Simulation summary

Q: What does r2SCAN+rVV10 give for tetragonal TiTcRuSb in No. 131?
A: The total magnetic moment per formula unit is 0.00 μB.